First-principles data

compound & space group & method & result \\
\hline
delta-WN & P-6m2 & PBE & cell volume 20.48 Å³; number of atoms in the cell 2 \\
WRu$_{3}$CoSi$_{5}$ & P4mm, #99 & PBEsol & cell volume V (10 atoms) 122.8 Å³ \\
NaLa$_{3}$SnS$_{3}$ & Pm$\bar{3}$m, #221 & r²SCAN+rVV10 & conventional cell volume (8 atoms) 226.2 Å³; volume per atom 28.28 Å³ \\
Ca$_{2}$Lu$_{2}$O$_{5}$ & P4/mmm, #123 & HSE06 & conventional cell volume (9 atoms) 137.7 Å³ \\
Be3Al4O9 & Cm & r²SCAN & unit cell volume (32 atoms) 262.7 Å³; volume per atom 8.210 Å³ \\
NbVCo$_{3}$Cu$_{3}$ & P$\bar{4}$m2, #115 & PBEsol & conventional cell volume 93.92 Å³; number of formula units Z 1 \\
BaSrCu$_{3}$O$_{5}$ & Pm, #6 & r²SCAN & volume of the unit cell (10 atoms) 141.3 Å³ \\
Mn$_{3}$As$_{2}$ & P$\bar{4}$m2, #115 & r²SCAN & unit cell volume 87.45 Å³; number of formula units Z 1 \\